{"formula": "W-Os compound WOs3", "sg": "P63/mmc, hexagonal", "xc": "PBEsol, Reuss's bound at 300 K", "PBEsol-calculated K_Reuss at 300 K [GPa]": 392.2}